Formula & Symmetry & Case & Theory & Result \\
\hline
orthorhombic Pd$_2$B & #58 & uniaxial strain ∥ [001]: +2% & DFT (r2SCAN) & lowest zone-center optical phonon frequency (negative if imaginary) 93.27 cm-1 \\
trigonal SnW$_4$S$_3$Se$_7$ & #156 & at the lattice parameters of SnPt$_4$S$_3$Se$_7$ & rVV10 & lowest zone-center optical phonon frequency (negative if imaginary) 21.77 cm-1 \\
D022 TaAl3 & I4/mmm & +0.75% shear strain between [100] and [001] & PET-OMAD-S (machine-learned potential) & lowest zone-center optical phonon frequency (negative if imaginary) 169.6 cm-1 \\
Cu3Au-type Pt$_3$Sn & - & - & rVV10 & lowest zone-center optical phonon frequency (negative if imaginary) 78.43 cm-1 \\
tetragonal AgCuZnSiSe$_4$ & #82 & -0.5% biaxial strain parallel to (100) & DFT (r2SCAN) & lowest zone-center optical phonon frequency (negative if imaginary) 46.74 cm-1 \\
Ti2Fe7 & Fmmm & - & DFT (PBEsol) & lowest zone-center optical phonon frequency (negative if imaginary) 120.4 cm-1 \\
cubic PdAlSn & #216 & - & DFT (r2SCAN) & lowest zone-center optical phonon frequency (negative if imaginary) 174.0 cm-1 \\
rhombohedral magnesium cyanamide (MgCN$_2$) & #166 & +2% biaxial strain parallel to (0001) & DFT (r2SCAN) & lowest zone-center optical phonon frequency (negative if imaginary) 250.6 cm-1; mean electronic dielectric constant ε$_∞$ 3.187; direction-averaged n(0) 1.785; birefringence (n$_e$ − n$_o$) 0.501 \\